Computed values

| crystal | space group | system | method | remark | (+2/+1) CTL above the VBM [eV] | (+2/+1) CTL below the CBM [eV] | (+1/0) CTL above the VBM [eV] | (+1/0) CTL below the CBM [eV] |
|---|---|---|---|---|---|---|---|---|
| SrSnTeO6 | P312 | O-site vacancy | DFT-HSE06 | further charges may be stable | 2.06 | 2.54 | 2.33 | 2.26 |